tetragonal MgTe$_{3}$ (space group P$\bar{4}$2$_{1}$m) / DFT-PBE / unit-cell volume: 287.0 Å³ / number of formula units Z: 2
rhombohedral Zr$_{2}$NiIr$_{3}$ (space group R$\bar{3}$m) / DFT-r2SCAN / unit cell volume (hexagonal axes, 18 atoms): 288.4 Å³
orthorhombic Ti$_{4}$Cd (space group Fmmm) / DFT-PBEsol (remark: doubtful: it relaxed to a cell whose proportions differ from the given one's by over 8%) / volume of the unit cell: 343.3 Å³ / number of atoms in the cell: 20 / volume per atom: 17.17 Å³
monoclinic GeSi$_{2}$ (space group Cm) / GFN1-xTB (tight binding) / volume of the conventional unit cell: 545.3 Å³ / number of formula units Z: 8 / volume per atom: 22.72 Å³
Tl2Cr3O12 (space group R-3) / r2SCAN+U / volume of the conventional unit cell (hexagonal axes): 1754 Å³ / number of atoms in the cell: 102
monoclinic InGa$_{2}$BAs$_{4}$ (space group Cm) / DFT-HSE06 / unit-cell volume (Z = 2): 346.4 Å³
VNi (space group P4/mmm) / DFT-PBEsol / unit-cell volume (2 atoms): 22.85 Å³ / volume per atom: 11.43 Å³
monoclinic SrAgVTe$_{3}$ (space group P2$_{1}$/m) / PET-OMat-S (machine-learned potential) / conventional cell volume (12 atoms): 334.1 Å³ / volume per atom: 27.85 Å³
trigonal ScAlNb$_{2}$Te$_{6}$ (space group P3m1) / r2SCAN+rVV10 / conventional cell volume (Z = 8): 2252 Å³ / volume per atom: 28.15 Å³
monoclinic Sr$_{2}$Ni$_{3}$O$_{8}$ (space group C2/m) / DFT-r2SCAN / unit cell volume (Z = 2): 314.2 Å³
Ag2HgSnTe2S2 (space group C2) / DFT-r2SCAN / unit cell volume (Z = 2): 463.8 Å³
SiO2 (space group P6322) / PBEsol0 / conventional cell volume (12 atoms): 190.0 Å³ / volume per atom: 15.83 Å³
triclinic Ca$_{4}$GeTe$_{3}$S$_{2}$ (space group P1) / DFT (LDA) / cell volume V (Z = 1): 262.7 Å³
chalcopyrite copper gallium telluride / MACE-MPA-0+D3(BJ) (machine-learned potential) / cell volume: 433.9 Å³ / number of atoms in the cell: 16 / volume per atom: 27.12 Å³
LiCu2AgZrSe4 (space group P-42m) / DFT-HSE06 / cell volume V: 212.0 Å³ / number of formula units Z: 1
rhombohedral InAu$_{2}$Sb (space group R$\bar{3}$m) / DFT-PBEsol / conventional cell volume (hexagonal axes): 267.0 Å³ / number of atoms in the cell: 12 / volume per atom: 22.25 Å³
orthorhombic Ba$_{4}$SnSiS$_{8}$ (space group Pmc2$_{1}$) / r2SCAN+rVV10 / unit cell volume: 770.3 Å³ / number of formula units Z: 2
Ni3Sc2S2 (space group R-3m) / DFT-r2SCAN / unit cell volume (hexagonal axes): 314.0 Å³ / number of formula units Z: 3
Zr2Cu2Ag2InAl (space group P-4m2) / r2SCAN+SOC / volume of the conventional unit cell: 137.5 Å³ / number of atoms in the cell: 8
monoclinic Hg$_{2}$MnUO$_{6}$ (space group P2$_{1}$/c) / r2SCAN+U / cell volume V: 265.8 Å³ / number of atoms in the cell: 20
trigonal SrAl$_{2}$Si$_{2}$ (space group P$\bar{3}$m1) / DFT-r2SCAN / unit cell volume (5 atoms): 113.2 Å³
Pt2As2O7 (space group Fd-3m) / DFT-r2SCAN / unit cell volume: 998.8 Å³ / number of formula units Z: 8
columbite-type calcium metaniobate / DFT-r2SCAN / unit cell volume: 452.5 Å³ / number of formula units Z: 4 / volume per atom: 12.57 Å³
FeCoNi3 (space group Cmcm) / OFR2 / cell volume: 212.2 Å³ / number of atoms in the cell: 20 / volume per atom: 10.61 Å³
orthorhombic InB$_{4}$P$_{2}$As$_{3}$ (space group Imm2) / vdW-DF / volume of the conventional unit cell (20 atoms): 323.0 Å³
Rh (rhodium) / SCAN / cell volume V (4 atoms): 55.02 Å³ / volume per atom: 13.76 Å³
hexagonal RbInS$_{2}$ (space group P6$_{3}$/mmc) / MACE-MPA-0 (machine-learned potential) / volume of the unit cell (8 atoms): 207.6 Å³
D022 VAl3 (space group I4/mmm) / DFT (LDA) / volume of the conventional unit cell (8 atoms): 111.0 Å³
triclinic HfSe$_{2}$S (space group P$\bar{1}$) / rev-vdW-DF2 / unit-cell volume (Z = 2): 177.3 Å³
monoclinic SrVO$_{3}$ (space group P2$_{1}$/m) / PET-OMat-S+D3(BJ) (machine-learned potential) / unit-cell volume (Z = 2): 153.6 Å³
hexagonal BaSrMn$_{2}$O$_{6}$ (space group P$\bar{6}$m2) / DFT-PBEsol (remark: not the ground state) / unit-cell volume: 128.5 Å³ / number of formula units Z: 1
Nb2TiZr2N5 (space group R3m) / DFT-r2SCAN / cell volume (hexagonal axes, Z = 3): 330.3 Å³